Computed values

- amorphous As28Ge17Se55: r²SCAN+rVV10 (remark: a learned potential made the glass) ⟨Z*⟩ of As 1.10 e, ⟨Z*⟩ of Ge 2.33 e, ⟨Z*⟩ of Se -1.29 e
- HfO₂-BaO-Al₂O₃ glass (34.8 mol% BaO and 8.7 mol% Al₂O₃, balance HfO₂): r²SCAN+rVV10 (remark: a learned potential made the glass) ⟨Z*⟩ of Al 2.72 e, ⟨Z*⟩ of Ba 2.75 e, ⟨Z*⟩ of Hf 4.48 e, ⟨Z*⟩ of O -2.28 e
- Al₂O₃-MgO-SiO₂ glass (34.8 mol% MgO and 13.6 mol% SiO₂, balance Al₂O₃): r²SCAN+rVV10 (remark: a learned potential made the glass) ⟨Z*⟩ of Al 2.71 e, ⟨Z*⟩ of Mg 2.03 e, ⟨Z*⟩ of O -1.81 e, ⟨Z*⟩ of Si 3.09 e
- amorphous Hf78Y15Zr7 oxide: r²SCAN+rVV10 (remark: a learned potential made the glass) ⟨Z*⟩ of Hf 4.95 e, ⟨Z*⟩ of O -2.49 e, ⟨Z*⟩ of Y 3.87 e, ⟨Z*⟩ of Zr 4.93 e
- S₃₃Sb₃₁Se₂₅Ge₁₁ glass: r²SCAN+rVV10 (remark: a learned potential made the glass) ⟨Z*⟩ of Ge 2.53 e, ⟨Z*⟩ of S -2.09 e, ⟨Z*⟩ of Sb 2.70 e, ⟨Z*⟩ of Se -1.74 e